Simulation summary

At the GGA-PBEsol level, GaAl₄P₂As₃ (I4̄m2) shows a conventional cell volume of 435.9 Å³ and a number of atoms in the cell of 20.